Computed values

orthorhombic ordered Cs0.5Rb0.5AuSe in Amm2, orthorhombic / r2SCAN+rVV10 / electric field gradient Vzz at Cs -11.2 ×10²¹ V/m² / (Vxx − Vyy)/Vzz at the Cs site 0.74 / Cs quadrupolar coupling magnitude 0.931 MHz / highest Cs NQR frequency 0.188 MHz / electric field gradient Vzz at Rb -5.06 ×10²¹ V/m² / (Vxx − Vyy)/Vzz at the Rb site 0.55
orthorhombic Co2CuAgF8 in Cmmm, orthorhombic / r2SCAN+U / electric field gradient Vzz at Ag 13.1 ×10²¹ V/m² / (Vxx − Vyy)/Vzz at the Ag site 0.07 / electric field gradient Vzz at Cu -15.6 ×10²¹ V/m² / (Vxx − Vyy)/Vzz at the Cu site 0.05 / Cu quadrupolar coupling magnitude 82.9 MHz / highest Cu NQR frequency 41.5 MHz